According to RPBE, Hf3Ge2 (space group P4/mbm, No. 127) has a unit cell volume of 194.5 Å³ and a number of formula units Z of 2.